- Fe6ZrGe4Si2 [P6/mmm]: HSE06 net magnetisation per formula unit 0.00 μB
- Pt3MgH [Pm-3m]: PBE total spin moment 0.00 μB/formula unit